- orthorhombic Li3MgO(PO4) (Pna2_1, No. 33): r2SCAN meta-GGA magnetic moment 0.00 μB/formula unit
- FePt2Ni (I4/mmm): DFT (PBEsol) magnetic moment 4.24 μB/formula unit